Computed values

With EAM (force field), we obtain for CuNiPd [No. 107] a compression modulus of 132 GPa.